Computed values

We ran optPBE-vdW on tetragonal Ni₃CuAl₄ (P4/mmm) and found that its cell volume is 99.86 Å³ and its number of formula units Z is 1.

We ran MS0 on tetragonal CsRbCa₂As₂ (P4mm) and found that its volume of the unit cell is 221.1 Å³ and its number of formula units Z is 1.

We ran N12 on cubic NaCaP (F4̄3m) and found that its unit cell volume (Z = 4) is 295.5 Å³ and its volume per atom is 24.63 Å³.

We ran r²SCAN on tetragonal Ca₂Zn₅Al₂ (P4/mmm) and found that its unit cell volume is 176.7 Å³ and its number of atoms in the cell is 9.

We ran HSEsol on HgSc16Ge7Se32 (P-43m) and found that its volume of the conventional unit cell (Z = 1) is 1406 Å³.

We ran r²SCAN on CsPu3F10 (Cm) and found that its cell volume V (56 atoms) is 909.4 Å³ and its volume per atom is 16.24 Å³.

When monoclinic C₆I₂F₄ (P2₁/c) is calculated with r2SCAN+rVV10, the volume of the conventional unit cell is 397.2 Å³ and the number of atoms in the cell is 24.

We ran r2SCAN+rVV10 on monoclinic Mo₄SSe₅Te₂ (Pm) and found that its conventional cell volume is 257.7 Å³, its number of formula units Z is 1 and its volume per atom is 21.47 Å³.

We ran r²SCAN on orthorhombic ZrO₂ (Pnma) and found that its volume of the conventional unit cell (12 atoms) is 172.6 Å³.

When tetragonal Y₃In₂GaN₆ (P4mm) is calculated with PBE, the unit cell volume (Z = 1) is 162.9 Å³.

When cubic InSnSb (F4̄3m) is calculated with r2SCAN+D3(BJ), the unit cell volume is 362.9 Å³, the number of formula units Z is 4 and the volume per atom is 30.24 Å³.

We ran r²SCAN on LuNiP (P63/mmc) and found that its conventional cell volume is 190.4 Å³ and its number of atoms in the cell is 12.

When hexagonal LuBeSi (P6₃/mmc) is calculated with r²SCAN, the volume of the conventional unit cell (6 atoms) is 97.44 Å³ and the volume per atom is 16.24 Å³.

We ran PBEsol on monoclinic Mg₅AsP₇ (Cm) and found that its unit cell volume (26 atoms) is 476.9 Å³ and its volume per atom is 18.34 Å³.

We ran r²SCAN on molybdomenite (PbSeO₃) and found that its unit cell volume is 159.8 Å³, its number of formula units Z is 2 and its volume per atom is 15.98 Å³.

We ran r²SCAN on beta-Li₃Sb and found that its conventional cell volume (16 atoms) is 281.4 Å³.

When rhombohedral LaNd₃O₆ (R3̄) is calculated with r²SCAN, the unit cell volume (hexagonal axes, 60 atoms) is 1055 Å³.

We ran r2SCAN+U on Mg11Mn2O13 (Immm) and found that its unit cell volume (Z = 2) is 497.6 Å³ and its volume per atom is 9.570 Å³.

When orthorhombic SiS₂ is calculated with r2SCAN+D3(BJ), the unit cell volume (Z = 4) is 291.3 Å³.

When cubic GdMn₂ (F4̄3m) is calculated with PBEsol (remark: not the ground state), the unit cell volume (24 atoms) is 365.7 Å³.

When hexagonal Pt₂InBi (P6̄m2) is calculated with r2SCAN+rVV10, the conventional cell volume (4 atoms) is 85.00 Å³ and the volume per atom is 21.25 Å³.

We ran r²SCAN on rhombohedral V₂AlC (R3m) and found that its conventional cell volume (hexagonal axes) is 142.2 Å³ and its number of atoms in the cell is 12.

We ran PBE on HfZrB4 (Immm) and found that its cell volume V (12 atoms) is 121.4 Å³ and its volume per atom is 10.12 Å³.

We ran PBEsol on Nb4Ni4Si3Ge (I4mm) and found that its conventional cell volume (24 atoms) is 324.0 Å³.

We ran PBEsol on monoclinic Cu₆Zn₅Ge (P2/m) and found that its volume of the conventional unit cell is 150.0 Å³ and its number of formula units Z is 1.

We ran PBE on cubic Ti₃Te (Pm3̄n) and found that its unit cell volume (8 atoms) is 140.6 Å³.

When cubic Ti₃WC₄ (Pm3̄m) is calculated with MACE-MPA-0 (machine-learned potential), the conventional cell volume (Z = 1) is 81.14 Å³.

We ran r²SCAN on tetragonal Lu₂Au₂Sn (P4₂/mnm) and found that its unit cell volume is 440.4 Å³ and its number of formula units Z is 4.

When BeGaSiN3 (P21) is calculated with HSE06, the unit cell volume is 110.8 Å³ and the number of formula units Z is 2.

When orthorhombic Ti₂MoSi₆ (C222) is calculated with r²SCAN, the volume of the unit cell (18 atoms) is 246.7 Å³.

When tetragonal Pt₄NiCu₃ (P4/mmm) is calculated with EAM (force field), the cell volume V (Z = 1) is 101.9 Å³.

When monoclinic Ga₅Al₅Sb₈As₂ (P2) is calculated with r2SCANh, the conventional cell volume is 551.6 Å³, the number of formula units Z is 1 and the volume per atom is 27.58 Å³.